DFT results

HSE06 + SOC gives electrons in MgHg2Cd2Te5 in I-4m2 a thermopower S with 1e+18 carriers/cm³ at 600 K of -273 uV/K and a thermopower S with 1e+19 carriers/cm³ at 600 K of -113 uV/K.

r2SCAN predicts that GaScO<sub>3</sub> in Pnma, #62 has a density of states effective mass for electrons of 1.6 m₀, a N<sub>c</sub> at room temperature of 4.9e+19 cm^-3, an energy distance from the lowest conduction band to the next of 0.00 eV, an effective mass of holes of 2.4 m₀, a density of states effective mass of holes of 5.6 m₀ and an effective density of states in the valence band at room temperature of 3.4e+20 cm^-3.

PBEsol predicts that cubic antiperovskite SnSr<sub>3</sub>O has an atomic volume of 26.5 A^3/atom.

r2SCAN predicts that Pt<sub>2</sub>Ti<sub>2</sub>GeSi in Pm, #6 has an atomic volume of 17.2 A^3/atom.

r2SCAN gives Sr2TiIrO6 in C2/m (at 300 K) (remark: metallic, and in good metals electrons carry most of the heat; the lattice part leaves out scattering by electrons, so may be too high) an intragranular κ<sub>lat</sub> along the a axis (grain size 100 nm) of 3.7 W/m-K, a κ<sub>L</sub> ∥ b (within one 100 nm grain) of 4.1 W/m-K and a single-grain lattice thermal conductivity κ<sub>l</sub> (c axis, 100 nm grain) of 3.9 W/m-K.

PBEsol predicts that NiRh<sub>2</sub>ScB in P4/mmm, #123 (+3% biaxial strain in the (110) plane, other dimensions held) has a density of states within about 0.2 eV of the Fermi energy of 0.072 states/eV per atom, an E<sub>strain</sub> of 30.92 meV per atom and a mean in-plane normal stress in the tension-positive convention of 12.03 GPa.

DD-RSH-CAM predicts that a bismuth atom occupying a gallium lattice site in indium gallium zinc oxide in R3m, #160 (remark: further charges may be stable) has a (2+/+) thermodynamic transition level above the valence band edge of 2.11 eV, a (2+/+) thermodynamic transition level below the conduction band edge of 2.36 eV, a (+/0) thermodynamic transition level above the valence band edge of 2.52 eV and a (+/0) thermodynamic transition level below the conduction band edge of 1.94 eV.

HSE06 gives CdAgYF<sub>6</sub> in P4<sub>2</sub>nm, #102 a theoretical bandgap energy of 4.14 eV.

HSE06 predicts that Na<sub>2</sub>H<sub>2</sub>ClF<sub>3</sub> in Pm, #6 (+1.5% biaxial strain in the (001) plane) has a longest Na bond length in the first coordination shell of 2.909 Å and a strain along the (001) plane normal of -0.978 %.

r2SCAN+U gives Ta<sub>2</sub>Ti<sub>2</sub>Cu<sub>3</sub>O<sub>12</sub> in Pn-3, #201 a maximum on-site magnetic moment of 0.70 μ_B, a saturation magnetisation μ_0M_s of 0.00 T and an energy advantage of parallel spin alignment over the best alternative arrangement of -4 meV per magnetic atom.

r2SCAN + SOC predicts that holes in MgSn2O3 in Pnma has a (S²σ/τ)_max at T = 600 K of 14 ×10¹⁰ W/(m K² s) and a (S²σ/τ)_max at T = 900 K of 22 ×10¹⁰ W/(m K² s).

r2SCAN+rVV10 gives La<sub>2</sub>SrSe<sub>4</sub> in Cmcm, #63 a principal EFG component V<sub>zz</sub> at the Sr site of 5.23 ×10²¹ V/m², a η of the EFG at Sr of 0.53, an absolute value of the nuclear quadrupole coupling constant of strontium of 38.6 MHz, a highest pure quadrupole resonance frequency of strontium of 6.28 MHz, a principal EFG component V<sub>zz</sub> at the La site of -5.06 ×10²¹ V/m² and a η of the EFG at La of 0.40.